Calculated properties

SnZn5S3TeSe2 in Cm by DFT-r2SCAN -> volume of the unit cell 569.8 Å³, number of atoms in the cell 24, volume per atom 23.74 Å³
Mo3N4 in C2/m by DFT-r2SCAN -> volume of the unit cell 856.8 Å³, number of atoms in the cell 84
Ti2SnC MAX phase in P63/mmc by DFT-r2SCAN -> volume of the unit cell 119.2 Å³, number of formula units Z 2
HgSbTeI in Cm by PET-OMat-S (machine-learned potential) -> volume of the unit cell 309.1 Å³, number of formula units Z 2, volume per atom 38.64 Å³
Y3NiHfN5 in C2/m by DFT-r2SCAN -> volume of the unit cell 510.0 Å³, number of formula units Z 4
CdIn2S4 in I4/m by N12-SX -> volume of the unit cell 373.6 Å³, number of formula units Z 2
Mg2ZnCd3Se4Te2 in Cm by DFT-PBEsol -> volume of the unit cell (Z = 2) 681.4 Å³
PbCaZr2O6 in P4/mmm by MACE-MPA-0 (machine-learned potential) -> volume of the unit cell (Z = 1) 146.4 Å³
Ru2Si3 in P-3m1 by DFT-r2SCAN -> volume of the unit cell (Z = 1) 69.80 Å³
BaCN2 in C2/m by DFT-r2SCAN -> volume of the unit cell 163.5 Å³, number of formula units Z 2, volume per atom 20.44 Å³
Ba2MgH6 in Fm-3m by DFT-r2SCAN -> volume of the unit cell (Z = 4) 529.3 Å³
Sc3SnO in Pm-3m by r²SCAN+rVV10 -> volume of the unit cell (5 atoms) 86.25 Å³
Rb8Na16Sb7AsSe32 in I-42m by HSEsol -> volume of the unit cell (Z = 2) 3997 Å³
InGaAlN3 in P3m1 by PET-MAD-S 1.6+D3(BJ) (machine-learned potential) -> volume of the unit cell 73.65 Å³, number of formula units Z 1
TaMoIr10 in C2/m by DFT-PBEsol -> volume of the unit cell (Z = 2) 344.1 Å³
SrHfCu4Al2 in P-6m2 by SOGGA11 -> volume of the unit cell 156.0 Å³, number of formula units Z 1
Hf2NbVN4 in Cm by SOGGA -> volume of the unit cell 168.1 Å³, number of atoms in the cell 16
Li7V2O2Br9 in C2/m by r²SCAN+U+rVV10 -> volume of the unit cell (Z = 2) 777.6 Å³
Sr2CuO3 in Immm by DFT-PBE -> volume of the unit cell (12 atoms) 179.5 Å³
KYS2 in R-3m by vdW-DF-C09 -> volume of the unit cell (hexagonal axes, Z = 3) 300.4 Å³
Ni2CoSe4 in Fd-3m by DFT-r2SCAN -> volume of the unit cell (56 atoms) 1015 Å³
Cs2Ce(PO4)2 in P-3m1 by DFT-r2SCAN -> volume of the unit cell (Z = 1) 264.9 Å³
Be4B6O12Te in I-43m by DFT-r2SCAN -> volume of the unit cell 388.7 Å³, number of atoms in the cell 46
Ag3NbS4 in P-43m by SCAN -> volume of the unit cell (Z = 1) 218.0 Å³, volume per atom 27.25 Å³